Simulation summary

With r2SCAN+rVV10 with HSE06 band edges, we obtain for Al at the Ge position in As4CdGeIn2 (I-42m, tetragonal) (growth conditions giving the lowest defect formation energy) a formation energy at the VBM for charge state +1 of 1.21 eV, a formation energy at the VBM for charge state 0 of 0.57 eV and a formation energy at the VBM for charge state -1 of 0.59 eV. Calculations on Sr at the Ag position in AgGaTe3Zn (Cm, monoclinic) (growth conditions giving the lowest defect formation energy) with r2SCAN+rVV10 with HSE06 band edges yield a formation energy at the VBM for charge state +1 of 1.48 eV, a formation energy at the VBM for charge state 0 of 2.44 eV and a formation energy at the VBM for charge state -1 of 3.77 eV.